Computed values

We ran GGA-PBEsol on β-Nb2N (space group P-31m) and found that its cell volume V (Z = 3) is 118.5 Å³.
We ran MACE-MPA-0 (machine-learned potential) on CaAl2Si2-type Mg<sub>2</sub>BaAs<sub>2</sub> and found that its cell volume V (Z = 1) is 137.1 Å³.
When tetragonal Fe<sub>2</sub>ThGe<sub>2</sub> (space group I4/mmm) is calculated with r²SCAN, the cell volume V (10 atoms) is 176.4 Å³.
We ran LDA+U on cubic cobalt phosphoselenide (space group P2<sub>1</sub>3) and found that its cell volume V is 165.0 Å³ and its number of formula units Z is 4.
When orthorhombic Ga<sub>4</sub>In<sub>2</sub>PAs<sub>5</sub> (space group Pmm2) is calculated with GGA-PBEsol, the cell volume V is 287.0 Å³, the number of formula units Z is 1 and the volume per atom is 23.91 Å³.
When monoclinic AuCsTe<sub>2</sub>Se (space group C2/c) is calculated with r²SCAN, the cell volume V (20 atoms) is 757.2 Å³.
When LiCuO2 (space group C2/m) is calculated with WC, the cell volume V (Z = 2) is 74.19 Å³.
When TaAs (space group I41md) is calculated with PET-MAD-S 1.6+D3(BJ) (machine-learned potential), the cell volume V (Z = 4) is 136.2 Å³.
When n = 2 Ruddlesden–Popper Ti<sub>2</sub>Sr<sub>3</sub>O<sub>7</sub> is calculated with r²SCAN, the cell volume V (Z = 2) is 311.3 Å³ and the volume per atom is 12.97 Å³.
When orthorhombic bismuth thiophosphate (space group Ibca) is calculated with r²SCAN+rVV10, the cell volume V (Z = 16) is 2290 Å³.
When tetragonal TaGeSb (space group P4/nmm) is calculated with r²SCAN, the cell volume V (6 atoms) is 114.4 Å³.
We ran rev-vdW-DF2 on MoSTe (space group P63mc) and found that its cell volume V (Z = 2) is 126.7 Å³ and its volume per atom is 21.12 Å³.
When AlTa<sub>3</sub>C<sub>2</sub> MAX phase is calculated with r²SCAN, the cell volume V (12 atoms) is 158.8 Å³.
We ran r²SCAN+rVV10 on orthorhombic YNa<sub>5</sub>O<sub>4</sub> (space group Pmmn) and found that its cell volume V is 316.6 Å³ and its number of atoms in the cell is 20.
We ran r²SCAN+rVV10 on ZnInON (space group Pca21) and found that its cell volume V (16 atoms) is 217.3 Å³.
When orthorhombic Mo<sub>3</sub>Nb (space group Immm) is calculated with r²SCAN, the cell volume V is 129.2 Å³, the number of atoms in the cell is 8 and the volume per atom is 16.15 Å³.
When AlB3N4 (space group P-43m) is calculated with SevenNet-0 (machine-learned potential), the cell volume V is 56.58 Å³ and the number of atoms in the cell is 8.
We ran GGA-PBEsol on tetragonal LaBa<sub>3</sub> (space group P4/mmm) and found that its cell volume V is 200.0 Å³ and its number of formula units Z is 1.
We ran r²SCAN+D4 on monoclinic SbBrO<sub>2</sub>F<sub>6</sub> (space group P2/c) and found that its cell volume V (20 atoms) is 298.6 Å³.
When LaAu4Zn2 (space group I4/mmm) is calculated with r²SCAN, the cell volume V is 266.3 Å³ and the number of atoms in the cell is 14.
We ran HISS on tetragonal ScY<sub>2</sub>MgN (space group P4/mmm) and found that its cell volume V (Z = 1) is 107.7 Å³ and its volume per atom is 21.54 Å³.
When Al2CO (space group R-3m) is calculated with SCAN+rVV10, the cell volume V (hexagonal axes) is 235.4 Å³ and the number of formula units Z is 6.
When inverse spinel magnesium indium sulfide (space group Imma) is calculated with r²SCAN+rVV10, the cell volume V (Z = 4) is 616.6 Å³ and the volume per atom is 22.02 Å³.
When TlZnSbBr6 (space group P312) is calculated with GGA-PBEsol, the cell volume V is 299.4 Å³, the number of atoms in the cell is 9 and the volume per atom is 33.26 Å³.